Calculated properties

Y5SbAs4 (I4/m, tetragonal) by r2SCAN+rVV10 => energy of formation -1.72 eV/atom
Co2PtNi (I4/mmm, tetragonal), -2% biaxial strain in the (100) plane by HISS (remark: doubtful: the run may have ended in a false, metastable or unconverged electronic or spin state) => density of states within about 0.2 eV of the Fermi level 0.293 states/eV per atom, spin polarisation near the Fermi level -36.19 %, largest spin moment on one atom 2.203 μB, energy relative to the unstrained cell 39.84 meV/atom, mean in-plane stress, positive in tension 0.075 GPa
CaAu2ZnGa2 (P-3m1, trigonal) by r²SCAN => energy of formation -0.47 eV/atom
Y4C7 (P21/c, monoclinic), Al dopant on a C site, site 2a at 0 0 0 by HSE => transition level above valence band (+3/+2) 0.30 eV, transition level below conduction band (+3/+2) 0.02 eV, transition level above valence band (+2/+1) 0.32 eV, transition level below conduction band (+2/+1) 0.00 eV, transition level above valence band (+1/0) 0.32 eV, transition level below conduction band (+1/0) 0.00 eV
HfZr2TiS8 (Pm, monoclinic), freestanding sheet, 1 layer by r2SCAN+D3(BJ) => cleavage energy 0.35 J/m2
HfZrO4 (Pc), Si on Hf's site next to a vacancy of Hf, an ordered alloy by r²SCAN (remark: the host may rearrange around Si_Hf–v_Hf(-1)) => metastable transition level above valence band (-1/-2) 1.06 eV
Hg3Zn2Te5 (I-4m2), -1.2% uniaxial strain along [001] by PET-OMAD-S+D3(BJ) (machine-learned potential) (remark: without LO-TO splitting) => top optical phonon 189 cm-1
chalcopyrite CdSiSb2, antisite Sb on the Cd sublattice, in the growth that favours it most by r2SCAN+rVV10 with HSE06 band edges (remark: further charges may be stable) => formation energy with Fermi level in mid gap 1.71 eV